Crystal	Space group	Method	Result
Ga4 Mg4 N3 P1	No. 107	PET-OMAD-S (machine-learned potential)	unit cell volume (Z = 2) 344.4 Å³; volume per atom 14.35 Å³
Hg1 Se1 Te4 Zn4	No. 1	Stillinger-Weber (force field)	volume of the unit cell 281.6 Å³; number of formula units Z 1; volume per atom 28.16 Å³
ordered ZnS0.5Se0.5	No. 122	r2SCAN+D3(BJ)	cell volume V 332.1 Å³; number of atoms in the cell 16
CeNiGa	P-62m	r2SCAN	unit cell volume (Z = 3) 161.5 Å³
ordered Zr0.5Ti0.5Ni3	No. 65	vdW-DF3-opt2	unit-cell volume 195.1 Å³; number of atoms in the cell 16
palladium	-	PBE	conventional cell volume 61.25 Å³; number of atoms in the cell 4
Cr4 O9 Sb2	No. 15	r2SCAN+U	conventional cell volume (Z = 4) 719.4 Å³
Co2 Si2 Y1	No. 139	PBE	unit cell volume (10 atoms) 146.8 Å³
CB4Cl6O	R3m	LDA	conventional cell volume (hexagonal axes, 36 atoms) 693.1 Å³
Fr1 O3 Pa1	No. 221	r2SCAN+rVV10	volume of the conventional unit cell (5 atoms) 87.75 Å³
ThPdAuSi2	I-4m2	r2SCAN	volume of the conventional unit cell 184.0 Å³; number of formula units Z 2
Ca2 O5 Zn3	No. 160	rigid-ion Morse (force field)	conventional cell volume (hexagonal axes) 425.2 Å³; number of atoms in the cell 30; volume per atom 14.17 Å³
Ag1 Cd1 Cu1 S2 Sn1 Te2	No. 5	HISS	volume of the conventional unit cell (16 atoms) 432.4 Å³; volume per atom 27.03 Å³
Cu1 La2 Ru1 Sb4	No. 115	PBE	unit cell volume 203.9 Å³; number of atoms in the cell 8
F1 Ru1 S1	No. 156	rVV10	volume of the conventional unit cell (3 atoms) 47.41 Å³; volume per atom 15.80 Å³
SrAgIn	P-62m	r2SCAN	conventional cell volume (Z = 3) 244.6 Å³
Si1 Te1 Y2	No. 141	HSE06	unit cell volume 437.0 Å³; number of atoms in the cell 16
Li1 Na1 Nb2 O6	No. 146	MACE-MPA-0 (machine-learned potential)	unit cell volume (hexagonal axes) 359.7 Å³; number of atoms in the cell 30; volume per atom 11.99 Å³
As1 Au4 Bi2 P1 Sr4	No. 44	PBEsol	conventional cell volume 633.1 Å³; number of formula units Z 2; volume per atom 26.38 Å³
Ag16 Co1 Hg8 O32 Si7	No. 1	r2SCAN	unit cell volume 915.8 Å³; number of formula units Z 1
Co4 Ni1 Te10	No. 12	PBEsol	cell volume V 645.6 Å³; number of atoms in the cell 30; volume per atom 21.52 Å³
Ca1 O6 Sr1 Zr2	No. 123	MACE-MPA-0 (machine-learned potential)	cell volume 145.9 Å³; number of atoms in the cell 10; volume per atom 14.59 Å³
BeZn2S3	Imm2	LDA	unit cell volume (Z = 2) 202.2 Å³
SrH4N2	I41/amd	HSE06	unit cell volume (Z = 4) 333.4 Å³; volume per atom 11.91 Å³